Calculated properties

r2SCAN meta-GGA gives Fe2NiSi (P4/mmm, #123) an energy above hull of 51 meV/atom, a cohesive energy of 4.93 eV/atom, a states at Fermi level of 0.49 per eV per atom, an unenhanced Sommerfeld coefficient of 4.64 mJ/(mol K²) and a density of 7.36 g/cm³.

r2SCAN meta-GGA predicts that NiPS (P2_13, #198) has a vibrational entropy (50 K) of 2.1 J/(mol K), a vibrational entropy (100 K) of 13.5 J/(mol K), a vibrational entropy (200 K) of 42.9 J/(mol K), a vibrational entropy (298 K) of 67.2 J/(mol K), a vibrational entropy (600 K) of 115.5 J/(mol K) and a vibrational entropy (1000 K) of 153.0 J/(mol K).